DFT results

r2SCAN+rVV10 shifted to the HSE06 gap gives monoclinic Ag2 F8 Ir1 Li1 (P2/m) a calculated onset–gap separation (E_onset − E_gap) of 0.04 eV, a direct absorption onset at α = 10 μm⁻¹ of 0.72 eV, an α_direct at λ = 589 nm of 1.7 per μm and a limiting efficiency of a 0.5-micrometre-thick solar cell based on the direct absorption spectrum of 18.9 %.
r2SCAN shifted to the HSE06 gap predicts that tetragonal Pd1 Pt3 S4 (P4_2/m) has a calculated onset–gap separation (E_onset − E_gap) of 0.13 eV, a direct absorption onset at α = 10 μm⁻¹ of 2.01 eV, an α_direct at λ = 589 nm of 18 per μm and a limiting efficiency of a 0.5-micrometre-thick solar cell based on the direct absorption spectrum of 26.7 %.
r2SCAN shifted to the HSE06 gap predicts that orthorhombic Cd2 Np1 O8 Rh1 (Cmmm) has a calculated onset–gap separation (E_onset − E_gap) of 0.36 eV, a direct absorption onset at α = 10 μm⁻¹ of 2.55 eV, an α_direct at λ = 589 nm of 0.89 per μm and a limiting efficiency of a 0.5-micrometre-thick solar cell based on the direct absorption spectrum of 16.4 %.
r2SCAN+rVV10 shifted to the HSE06 gap predicts that C15H13N3O2S (P-1) has a calculated onset–gap separation (E_onset − E_gap) of 0.02 eV, a direct absorption onset at α = 10 μm⁻¹ of 2.52 eV, an α_direct at λ = 589 nm of 0.00 per μm and a limiting efficiency of a 0.5-micrometre-thick solar cell based on the direct absorption spectrum of 14.0 %.
r2SCAN+rVV10 shifted to the HSE06 gap gives trigonal Cd1 Cl1 Se1 Tl1 (P3m1) a calculated onset–gap separation (E_onset − E_gap) of 0.13 eV, a direct absorption onset at α = 10 μm⁻¹ of 3.11 eV, an α_direct at λ = 589 nm of 0.00 per μm and a limiting efficiency of a 0.5-micrometre-thick solar cell based on the direct absorption spectrum of 12.2 %.
r2SCAN shifted to the HSE06 gap gives monoclinic Pr2SiO4Te (remark: 4f levels left out) a calculated onset–gap separation (E_onset − E_gap) of 0.66 eV, a direct absorption onset at α = 10 μm⁻¹ of 3.58 eV, an α_direct at λ = 589 nm of 0.00 per μm and a limiting efficiency of a 0.5-micrometre-thick solar cell based on the direct absorption spectrum of 2.8 %.
r2SCAN+rVV10 shifted to the HSE06 gap gives monoclinic C12H10N2 (Pc) a calculated onset–gap separation (E_onset − E_gap) of 0.12 eV, a direct absorption onset at α = 10 μm⁻¹ of 3.31 eV, an α_direct at λ = 589 nm of 0.00 per μm and a limiting efficiency of a 0.5-micrometre-thick solar cell based on the direct absorption spectrum of 2.3 %.
r2SCAN+rVV10 shifted to the HSE06 gap predicts that MgIn2Se4 (I-42m) has a calculated onset–gap separation (E_onset − E_gap) of 0.05 eV, a direct absorption onset at α = 10 μm⁻¹ of 3.18 eV, an α_direct at λ = 589 nm of 1.6 per μm and a limiting efficiency of a 0.5-micrometre-thick solar cell based on the direct absorption spectrum of 20.8 %.
r2SCAN+rVV10 shifted to the HSE06 gap predicts that monoclinic Pd1 S4 Sn1 (C2/m) has a calculated onset–gap separation (E_onset − E_gap) of 0.55 eV, a direct absorption onset at α = 10 μm⁻¹ of 1.73 eV, an α_direct at λ = 589 nm of 33 per μm and a limiting efficiency of a 0.5-micrometre-thick solar cell based on the direct absorption spectrum of 17.4 %.
r2SCAN+U shifted to the HSE06 gap predicts that Y2NiCoO6 (R-3) has a calculated onset–gap separation (E_onset − E_gap) of 0.32 eV, a direct absorption onset at α = 10 μm⁻¹ of 2.25 eV, an α_direct at λ = 589 nm of 1.9 per μm and a limiting efficiency of a 0.5-micrometre-thick solar cell based on the direct absorption spectrum of 17.1 %.
r2SCAN shifted to the HSE06 gap gives orthorhombic Ac2 H1 N3 Ti1 (Immm) a calculated onset–gap separation (E_onset − E_gap) of 0.01 eV, a direct absorption onset at α = 10 μm⁻¹ of 1.94 eV, an α_direct at λ = 589 nm of 13 per μm and a limiting efficiency of a 0.5-micrometre-thick solar cell based on the direct absorption spectrum of 22.6 %.
r2SCAN+U shifted to the HSE06 gap predicts that Cd2NiPaO6 (C2/m) has a calculated onset–gap separation (E_onset − E_gap) of 0.20 eV, a direct absorption onset at α = 10 μm⁻¹ of 3.18 eV, an α_direct at λ = 589 nm of 0.00 per μm and a limiting efficiency of a 0.5-micrometre-thick solar cell based on the direct absorption spectrum of 13.3 %.
r2SCAN+rVV10 shifted to the HSE06 gap gives orthorhombic Cl8 In2 Sr1 U1 (Pmmm) a calculated onset–gap separation (E_onset − E_gap) of 0.00 eV, a direct absorption onset at α = 10 μm⁻¹ of 4.36 eV, an α_direct at λ = 589 nm of 2.9 per μm and a limiting efficiency of a 0.5-micrometre-thick solar cell based on the direct absorption spectrum of 31.1 %.
r2SCAN+rVV10 shifted to the HSE06 gap predicts that triclinic C13H17NO3SSe2 (P-1) has a calculated onset–gap separation (E_onset − E_gap) of 0.03 eV, a direct absorption onset at α = 10 μm⁻¹ of 5.08 eV, an α_direct at λ = 589 nm of 0.00 per μm and a limiting efficiency of a 0.5-micrometre-thick solar cell based on the direct absorption spectrum of 5.4 %.
r2SCAN shifted to the HSE06 gap gives CsCuTc2O8 (P-3) a calculated onset–gap separation (E_onset − E_gap) of 0.11 eV, a direct absorption onset at α = 10 μm⁻¹ of 2.00 eV, an α_direct at λ = 589 nm of 6.4 per μm and a limiting efficiency of a 0.5-micrometre-thick solar cell based on the direct absorption spectrum of 20.7 %.
r2SCAN+rVV10 shifted to the HSE06 gap gives monoclinic Ac1 Cs3 Te6 U2 (C2/m) a calculated onset–gap separation (E_onset − E_gap) of 0.00 eV, a direct absorption onset at α = 10 μm⁻¹ of 3.48 eV, an α_direct at λ = 589 nm of 4.1 per μm and a limiting efficiency of a 0.5-micrometre-thick solar cell based on the direct absorption spectrum of 32.1 %.
r2SCAN+rVV10 shifted to the HSE06 gap gives La3CrSe6 (Pnnm) a calculated onset–gap separation (E_onset − E_gap) of 0.65 eV, a direct absorption onset at α = 10 μm⁻¹ of 2.13 eV, an α_direct at λ = 589 nm of 9.7 per μm and a limiting efficiency of a 0.5-micrometre-thick solar cell based on the direct absorption spectrum of 12.0 %.
r2SCAN+rVV10 shifted to the HSE06 gap predicts that monoclinic Al1 Cu1 Sr1 Te3 (P2_1/m) has a calculated onset–gap separation (E_onset − E_gap) of 0.08 eV, a direct absorption onset at α = 10 μm⁻¹ of 2.43 eV, an α_direct at λ = 589 nm of 4.9 per μm and a limiting efficiency of a 0.5-micrometre-thick solar cell based on the direct absorption spectrum of 23.0 %.
r2SCAN shifted to the HSE06 gap gives monoclinic Ag1 Np1 O8 Y2 (C2/m) a calculated onset–gap separation (E_onset − E_gap) of 0.55 eV, a direct absorption onset at α = 10 μm⁻¹ of 3.23 eV, an α_direct at λ = 589 nm of 0.00 per μm and a limiting efficiency of a 0.5-micrometre-thick solar cell based on the direct absorption spectrum of 7.1 %.
r2SCAN shifted to the HSE06 gap gives tetragonal Ga2 Li2 Ni1 Pd1 Ti2 (P-4m2) a calculated onset–gap separation (E_onset − E_gap) of 0.56 eV, a direct absorption onset at α = 10 μm⁻¹ of 1.50 eV, an α_direct at λ = 589 nm of 67 per μm and a limiting efficiency of a 0.5-micrometre-thick solar cell based on the direct absorption spectrum of 16.4 %.
r2SCAN+rVV10 shifted to the HSE06 gap gives triclinic In2 Mn1 S1 Se3 (P1) a calculated onset–gap separation (E_onset − E_gap) of 0.11 eV, a direct absorption onset at α = 10 μm⁻¹ of 3.03 eV, an α_direct at λ = 589 nm of 0.00 per μm and a limiting efficiency of a 0.5-micrometre-thick solar cell based on the direct absorption spectrum of 17.8 %.
r2SCAN+rVV10 shifted to the HSE06 gap predicts that monoclinic K3 Mn1 Te6 Zr2 (C2/m) has a calculated onset–gap separation (E_onset − E_gap) of 0.10 eV, a direct absorption onset at α = 10 μm⁻¹ of 1.25 eV, an α_direct at λ = 589 nm of 18 per μm and a limiting efficiency of a 0.5-micrometre-thick solar cell based on the direct absorption spectrum of 20.1 %.
r2SCAN shifted to the HSE06 gap predicts that monoclinic Li2 Na1 Pa1 S4 (P2/m) has a calculated onset–gap separation (E_onset − E_gap) of 0.24 eV, a direct absorption onset at α = 10 μm⁻¹ of 3.07 eV, an α_direct at λ = 589 nm of 0.00 per μm and a limiting efficiency of a 0.5-micrometre-thick solar cell based on the direct absorption spectrum of 6.4 %.
r2SCAN+rVV10 shifted to the HSE06 gap gives monoclinic I1 Pb2 S4 U1 (C2/m) a calculated onset–gap separation (E_onset − E_gap) of 0.38 eV, a direct absorption onset at α = 10 μm⁻¹ of 2.70 eV, an α_direct at λ = 589 nm of 1.9 per μm and a limiting efficiency of a 0.5-micrometre-thick solar cell based on the direct absorption spectrum of 20.3 %.
r2SCAN shifted to the HSE06 gap gives CaNbO3 (P-1) a calculated onset–gap separation (E_onset − E_gap) of 0.07 eV and a limiting efficiency of a 0.5-micrometre-thick solar cell based on the direct absorption spectrum of 23.2 %.
r2SCAN+rVV10 shifted to the HSE06 gap predicts that AuAlSe2 (Ibam) has a calculated onset–gap separation (E_onset − E_gap) of 0.24 eV, a direct absorption onset at α = 10 μm⁻¹ of 2.87 eV, an α_direct at λ = 589 nm of 0.00 per μm and a limiting efficiency of a 0.5-micrometre-thick solar cell based on the direct absorption spectrum of 15.0 %.
r2SCAN shifted to the HSE06 gap + spin-orbit coupling gives monoclinic Bi3 Cl1 S2 Se2 (C2/m) a calculated onset–gap separation (E_onset − E_gap) of 0.39 eV, a direct absorption onset at α = 10 μm⁻¹ of 1.15 eV, an α_direct at λ = 589 nm of 35 per μm and a limiting efficiency of a 0.5-micrometre-thick solar cell based on the direct absorption spectrum of 5.7 %.
r2SCAN+rVV10 shifted to the HSE06 gap gives monoclinic Cl6 Cs1 Na1 Os1 (C2) a calculated onset–gap separation (E_onset − E_gap) of 0.04 eV, a direct absorption onset at α = 10 μm⁻¹ of 2.84 eV, an α_direct at λ = 589 nm of 0.014 per μm and a limiting efficiency of a 0.5-micrometre-thick solar cell based on the direct absorption spectrum of 9.0 %.
r2SCAN+rVV10 shifted to the HSE06 gap predicts that CsTlTe (C2/m) has a calculated onset–gap separation (E_onset − E_gap) of 0.20 eV, a direct absorption onset at α = 10 μm⁻¹ of 2.51 eV, an α_direct at λ = 589 nm of 5.4 per μm and a limiting efficiency of a 0.5-micrometre-thick solar cell based on the direct absorption spectrum of 21.0 %.
r2SCAN shifted to the HSE06 gap gives rhombohedral In1 Na1 Se2 (R-3m) a calculated onset–gap separation (E_onset − E_gap) of 0.55 eV, a direct absorption onset at α = 10 μm⁻¹ of 3.24 eV, an α_direct at λ = 589 nm of 0.00 per μm and a limiting efficiency of a 0.5-micrometre-thick solar cell based on the direct absorption spectrum of 11.5 %.
r2SCAN+rVV10 shifted to the HSE06 gap gives monoclinic Cs2 Na2 Np1 Te4 (C2/m) a calculated onset–gap separation (E_onset − E_gap) of 0.09 eV.
r2SCAN shifted to the HSE06 gap gives trigonal Ho1 Lu2 N3 (P-3m1) (remark: 4f levels left out) a calculated onset–gap separation (E_onset − E_gap) of 0.64 eV, a direct absorption onset at α = 10 μm⁻¹ of 1.59 eV, an α_direct at λ = 589 nm of 21 per μm and a limiting efficiency of a 0.5-micrometre-thick solar cell based on the direct absorption spectrum of 14.8 %.